Calculated properties

DFT (r2SCAN) gives Ca<sub>5</sub>SeS<sub>4</sub> [I4/mmm] a unit cell volume of 474.2 Å³ and a number of formula units Z of 2. GFN1-xTB (tight binding) gives CoNi<sub>3</sub>Si<sub>8</sub> [P4/mmm] a unit cell volume of 174.9 Å³ and a number of atoms in the cell of 12. rVV10 gives Li<sub>2</sub>PdBr<sub>6</sub> [P-31m] a unit cell volume of 229.3 Å³, a number of formula units Z of 1 and a volume per atom of 25.47 Å³. DFT (r2SCAN) predicts that CsRb<sub>3</sub>KHg [P2<sub>1</sub>/m] has a unit cell volume of 903.7 Å³ and a number of formula units Z of 2. MACE-MPA-0 (machine-learned potential) gives PtPdFe<sub>2</sub> [C2/m] a unit cell volume of 113.3 Å³ and a number of atoms in the cell of 8. r2SCAN+U gives Cs<sub>3</sub>Fe<sub>2</sub>O<sub>3</sub>F<sub>3</sub> [Cm] a unit-cell volume (22 atoms) of 517.7 Å³ and a volume per atom of 23.53 Å³. HISS predicts that Au2AgZn [P4/mmm] has a conventional cell volume (Z = 1) of 66.56 Å³. PET-MAD-S 1.6 (machine-learned potential) gives MgZn [P-6m2] a unit cell volume of 36.00 Å³ and a number of formula units Z of 1. DFT (r2SCAN) predicts that ThPbI2Br4 [Cc] has a conventional cell volume (Z = 4) of 1299 Å³ and a volume per atom of 40.60 Å³. r2SCAN+U predicts that Dy2V2O7 [Fd-3m] has a unit cell volume of 997.9 Å³ and a number of atoms in the cell of 88. DFT (r2SCAN) gives TiHfCAs [P6<sub>3</sub>mc] a unit-cell volume (Z = 2) of 116.8 Å³ and a volume per atom of 14.60 Å³. DFT (PBEsol) predicts that Fe2SSe [P-6m2] has a unit cell volume of 50.81 Å³, a number of formula units Z of 1 and a volume per atom of 12.70 Å³. DFT-LDA gives CsKP<sub>2</sub>O<sub>4</sub> [C2] a volume of the unit cell of 283.0 Å³ and a number of atoms in the cell of 16. DFT (r2SCAN) gives In<sub>2</sub>Al<sub>6</sub>As<sub>5</sub>N<sub>3</sub> [Pm] a unit-cell volume of 293.5 Å³ and a number of atoms in the cell of 16. PET-MAD-S 1.6+D3(BJ) (machine-learned potential) gives SrYAgSSe<sub>2</sub> [Cmcm] a unit cell volume (24 atoms) of 579.4 Å³. r2SCANh gives TlCdO<sub>2</sub>Br [P2<sub>1</sub>/m] a unit cell volume of 198.5 Å³, a number of atoms in the cell of 10 and a volume per atom of 19.85 Å³. DFT (r2SCAN) predicts that ZrPdGa<sub>5</sub> [P4/mmm] has a volume of the conventional unit cell (7 atoms) of 121.0 Å³ and a volume per atom of 17.28 Å³. DFT (r2SCAN) gives L12 HfAl3 [Pm-3m] a volume of the unit cell of 67.00 Å³ and a number of formula units Z of 1. hybrid DFT (HSE06) predicts that beta-HgB<sub>4</sub>O<sub>7</sub> has a unit cell volume of 197.0 Å³ and a number of atoms in the cell of 24. DFT (r2SCAN) predicts that fcc Fe has a volume of the unit cell of 48.52 Å³ and a number of atoms in the cell of 4. MACE-MPA-0 (machine-learned potential) gives Mg<sub>4</sub>GeSiO<sub>8</sub> [P3m1] a cell volume of 155.6 Å³ and a number of formula units Z of 1. SevenNet-l3i5 (machine-learned potential) predicts that Mn3Sn [P63/mmc] has a volume of the conventional unit cell (Z = 2) of 114.1 Å³ and a volume per atom of 14.26 Å³. hybrid DFT (HSE06) gives Li<sub>3</sub>NbO<sub>4</sub> [I-43m] a cell volume of 590.7 Å³ and a number of formula units Z of 8. r2SCAN+U+rVV10 predicts that Cr<sub>2</sub>SnO<sub>5</sub> [Cc] has a cell volume V of 345.0 Å³ and a number of formula units Z of 4. DFT (r2SCAN) gives Rh<sub>2</sub>ZnTe [Fm-3m] a unit cell volume (16 atoms) of 249.1 Å³. optPBE-vdW gives B2 TiRh [Pm-3m] a conventional cell volume of 30.21 Å³ and a number of atoms in the cell of 2. MACE-MPA-0 (machine-learned potential) predicts that GdNbO<sub>4</sub> [Cmmm] has a unit cell volume (Z = 2) of 168.8 Å³ and a volume per atom of 14.07 Å³. DFT (r2SCAN) predicts that PTeO3F3 [Cc] has a unit cell volume of 569.0 Å³ and a number of formula units Z of 4. DFT (r2SCAN) predicts that Cu<sub>2</sub>CdSiSeS<sub>3</sub> [Cm] has a unit cell volume (16 atoms) of 317.8 Å³. DFT (r2SCAN) gives NaAc<sub>4</sub>AuO<sub>8</sub> [Cmmm] a unit cell volume (Z = 2) of 464.5 Å³ and a volume per atom of 16.59 Å³. GFN1-xTB (tight binding) gives cubic AlP a unit cell volume of 172.0 Å³ and a number of atoms in the cell of 8. DFT (PBEsol) gives Ta<sub>5</sub>Sn [Cmmm] a unit-cell volume (12 atoms) of 217.0 Å³.